Computed values

Formula  Symmetry  Theory  Phonon-limited resistivity at 300 K, with spin-orbit coupling [μΩ cm]  Mean free path of electrons at 300 K, with spin-orbit coupling [nm]
TaV2C  Cmcm, no. 63  phonons alone in PBEsol, at 300 K, with spin-orbit coupling  15.14  10.1